PET-MAD-S 1.6 (machine-learned potential) run on ZrNb5N6 (No. 155) finished: volume of the unit cell (hexagonal axes, Z = 3) = 392.6 Å³, volume per atom = 10.90 Å³
DFT-PBEsol run on Sc5Y2N7 (No. 12) finished: volume of the unit cell = 338.8 Å³, number of atoms in the cell = 28
DFT (r2SCAN) run on PtPd3Au2 (No. 123) finished: unit cell volume = 94.79 Å³, number of formula units Z = 1
EAM (force field) run on Ta4Ni3 (No. 191) finished: cell volume (Z = 1) = 103.1 Å³, volume per atom = 14.73 Å³
DFT (r2SCAN) run on TlSeS (P21/c) finished: unit-cell volume = 356.3 Å³, number of formula units Z = 4
DFT (r2SCAN) run on MgHg2S3 (No. 9) finished: volume of the conventional unit cell = 596.4 Å³, number of atoms in the cell = 24
hybrid DFT (HSE06) run on yttrium scandate (No. 161) finished: cell volume (hexagonal axes, Z = 6) = 385.4 Å³
rMS-RPBEl run on FeCoNi4Zn2C2 (I4/mmm) finished: unit cell volume = 208.1 Å³, number of formula units Z = 2, volume per atom = 10.41 Å³
hybrid DFT (HSE06) run on RbAu(SO4)2 (No. 2) finished: unit cell volume = 190.6 Å³, number of atoms in the cell = 12
DFT-PBE run on silver thioarsenite (No. 161) finished: conventional cell volume (hexagonal axes) = 956.7 Å³, number of atoms in the cell = 42, volume per atom = 22.78 Å³
DFT-PBE run on TiC (Immm) finished: volume of the conventional unit cell (Z = 2) = 40.71 Å³
DFT (r2SCAN) run on LaFeAl4 (No. 51) finished: volume of the unit cell (12 atoms) = 222.1 Å³
DFT (r2SCAN) run on Ti3Ga2N2 (No. 194) finished: volume of the unit cell (14 atoms) = 179.9 Å³, volume per atom = 12.85 Å³
DFT (r2SCAN) run on BeCd3SeTe3 (No. 8) finished: cell volume (16 atoms) = 482.8 Å³
DFT-PBEsol run on Lu-123 (LuBa2Cu3O7) finished: unit cell volume = 166.9 Å³, number of atoms in the cell = 13
mBEEF run on LiScSSe (P3m1) finished: unit cell volume (Z = 1) = 83.53 Å³, volume per atom = 20.88 Å³
rigid-ion Morse (force field) run on magnesium metastannate (No. 38) (remark: doubtful: it relaxed to a cell whose proportions differ from the given one's by over 8%) finished: unit cell volume = 168.1 Å³, number of formula units Z = 2
r2SCAN+rVV10 run on AuGe2SbTe4 (No. 65) finished: unit cell volume (Z = 2) = 425.3 Å³
MS2 run on NaCaSb (No. 216) finished: unit-cell volume = 401.1 Å³, number of atoms in the cell = 12
SevenNet-0 (machine-learned potential) run on TiNbCrN3 (P3m1) finished: unit cell volume (6 atoms) = 59.27 Å³, volume per atom = 9.878 Å³
DFT (LDA) run on HfPtPd2 (P4/mmm) finished: volume of the conventional unit cell (Z = 1) = 60.79 Å³
HSE06+D3 run on RaCd2Sb2 (Pnma) finished: volume of the unit cell (Z = 4) = 616.2 Å³, volume per atom = 30.81 Å³
DFT-PBEsol run on HgTe (P3221) finished: unit cell volume (Z = 3) = 179.8 Å³
DFT-PBE run on Gd5Pd2Bi (I4/mcm) finished: unit cell volume (Z = 4) = 875.8 Å³